Computed values

| Crystal | Symmetry | Case | Theory | Isomer shift against InSb (Sb) [mm/s] | Quadrupole coupling (Sb) [mm/s] | Field gradient Vzz (Sb) [×10²¹ V/m²] | Field gradient's asymmetry (Sb) |
|---|---|---|---|---|---|---|---|
| Y2Rh5Sb2 | P4/mmm | Mössbauer hyperfine parameters of 121Sb | DFT-r2SCAN | 2.19 | -8.33 | 19.0 | 0.00 |
| Zr5SbAs2 | I4/mcm | Mössbauer hyperfine parameters of 121Sb | DFT-r2SCAN | 2.49 | -2.97 | 6.78 | 0.00 |